DFT results

## Dy4NiGa12 [Im-3m]
r2SCAN meta-GGA results
mean atomic volume: 18.1 Å³ per atom